First-principles data

With HISS, we obtain for Al3PdSr (No. 107) ([001]–[110] shear strain: +3.38%) an electronic density of states near the Fermi level (within about 0.2 eV) of 0.334 states/eV per atom, a strain-induced change in total energy of 2.251 meV/atom and a σ_shear of 1.219 GPa.

With r²SCAN, we obtain for AlMg14Y (No. 38) a bulk modulus K of 42 GPa.

Calculations on CuMoP2 (No. 194) with r²SCAN yield a λ_dip (reflectance) of 630 nm and a reflectivity at the dip wavelength of 45 %.

Calculations on scheelite-type NbNdO4 with PBE0 yield a maximum atom-resolved spin moment of 2.826 μB.